First-principles data

Within r²SCAN+rVV10, VBSeS3 (C2/m, #12) is found to have a cell volume of 456.5 Å³ and a number of formula units Z of 4. Within PBE, Ti2Cd (I4/mmm, #139) is found to have a unit cell volume of 110.7 Å³, a number of formula units Z of 2 and a volume per atom of 18.45 Å³.